DFT results

We ran r²SCAN on Al5Ni3Pt2 (C2/m) and found that its density of states within about 0.2 eV of the Fermi energy is 0.371 states/eV per atom.

When YRh2Ir (R-3m) is calculated with r²SCAN, the imaginary dielectric function ε2 (interband only) at 0.5 eV is 103, the imaginary dielectric function ε2 (interband only) at 0.75 eV is 77, the imaginary dielectric function ε2 (interband only) at 1 eV is 56, the imaginary dielectric function ε2 (interband only) at 1.25 eV is 49, the imaginary dielectric function ε2 (interband only) at 1.5 eV is 47 and the imaginary dielectric function ε2 (interband only) at 2 eV is 25.

We ran r2SCAN + SOC on p-type transport in BiO6PdSb (P-31c) (remark: The undoped crystal's own electrons and holes change the coefficient by 10 μV/K or more up to 10¹⁸ per cm³ at 900 K, and the second set's often at heavier doping and lower temperature too. Those values hang on the gap, and on giving electrons and holes the same relaxation time. r2SCAN usually makes a gap too narrow. HSE06 gives these bands a gap of 2.10 eV) and found that its Seebeck coefficient at 900 K and a carrier concentration of 1e+18 cm⁻³ is 724 uV/K, its Seebeck coefficient at 900 K and a carrier concentration of 1e+19 cm⁻³ is 582 uV/K, its Seebeck coefficient at 900 K and a carrier concentration of 1e+20 cm⁻³ is 384 uV/K and its Seebeck coefficient at 900 K and a carrier concentration of 1e+21 cm⁻³ is 184 uV/K.

We ran r²SCAN on ScPt6Cu (P4/mmm) and found that its enthalpy of formation is -0.6 eV atom⁻¹.